Simulation summary

- honeycomb lithium iridate: AM05 unit cell volume 215.5 Å³, number of atoms in the cell 24, volume per atom 8.980 Å³
- trigonal SnGe2SiO8 (P3): DFT-PBE unit cell volume (12 atoms) 227.1 Å³
- rhombohedral tantalum niobium carbide (Ta2NbC2) (R-3m): DFT-r2SCAN unit-cell volume (hexagonal axes) 192.0 Å³, number of formula units Z 3
- NaLi3Ca2Zr2F16 (P-4): DFT-HSE06 unit cell volume (24 atoms) 288.5 Å³
- triclinic H2InIBr4 (P1): rVV10 cell volume 234.7 Å³, number of atoms in the cell 8
- orthorhombic TlBa2SbS5 (Cmc21): r2SCAN+rVV10 conventional cell volume 970.2 Å³, number of formula units Z 4, volume per atom 26.95 Å³
- trigonal Mn2Cd4Sb2Te3 (P3m1): r2SCAN+rVV10 unit cell volume 343.1 Å³, number of atoms in the cell 11, volume per atom 31.19 Å³
- orthorhombic titanium silicide (Ti5Si) (Cmmm): GAM cell volume 188.8 Å³, number of atoms in the cell 12